DFT results

When C6H8N2 [P21/c] is calculated with r2SCAN+rVV10, the main component Vzz of the EFG tensor at N is -10.2 ×10²¹ V/m², the EFG asymmetry parameter η at the N site is 0.44, the magnitude of e²qQ/h at the N site is 5.04 MHz and the highest nuclear quadrupole resonance frequency of nitrogen is 4.34 MHz.

When Ta2CN [P4/mmm] is calculated with r²SCAN, the average volume per atom is 10.8 Å3/atom.

When Zr2InN [P63/mmc] is calculated with r2SCAN+SOC, the DOS near EF (about ±0.2 eV) is 0.402 states/eV per atom.

When YCuS₂ [P2₁2₁2₁, no. 19] is calculated with r²SCAN, the stiffness coefficient c44 is 40.7 GPa, the stiffness coefficient c55 is 45.3 GPa and the stiffness coefficient c66 is 45.0 GPa.